| Compound | Space group | Method | Remark | Result |
|---|---|---|---|---|
| Ba3Ta4O12 | P-6m2 | the RPA on formation and cohesion (on r2SCAN's orbitals) | - | RPA-calculated E_form -3.07 eV/atom; atomisation energy per atom within the random phase approximation (RPA) 6.60 eV/atom |
| V4Al2CN | P-3m1 | the RPA on formation and cohesion (on r2SCAN's orbitals) | - | RPA-calculated E_form -0.67 eV/atom |
| W2FeB2 | P4/mbm | the RPA on formation and cohesion (on r2SCAN's orbitals) | - | RPA-calculated E_form -0.34 eV/atom; atomisation energy per atom within the random phase approximation (RPA) 6.79 eV/atom |
| InGaO2 | R-3m | the RPA on formation and cohesion (on r2SCAN's orbitals) | from fcc In | RPA-calculated E_form -1.65 eV/atom |
| Mn3AlN | Pm-3m | the RPA on formation and cohesion (on r2SCAN's orbitals) | from α-Mn | RPA-calculated E_form -0.33 eV/atom |
| NaScS2 | R-3m | the RPA on formation and cohesion (on r2SCAN's orbitals) | - | RPA-calculated E_form -2.036 eV/atom; atomisation energy per atom within the random phase approximation (RPA) 4.64 eV/atom |
| zinc-blende RuN | - | the RPA on formation and cohesion (on r2SCAN's orbitals) | - | RPA-calculated E_form 0.42 eV/atom; atomisation energy per atom within the random phase approximation (RPA) 5.25 eV/atom |
| ScPt2B | P6222 | the RPA on formation and cohesion (on r2SCAN's orbitals) | - | RPA-calculated E_form -0.91 eV/atom; atomisation energy per atom within the random phase approximation (RPA) 6.08 eV/atom |
| LaPtSi | I41md | the RPA on formation and cohesion (on r2SCAN's orbitals) | - | RPA-calculated E_form -1.107 eV/atom |
| GeSi2O6 | C2/c | the RPA on formation and cohesion (on r2SCAN's orbitals) | - | RPA-calculated E_form -2.62 eV/atom; atomisation energy per atom within the random phase approximation (RPA) 5.68 eV/atom |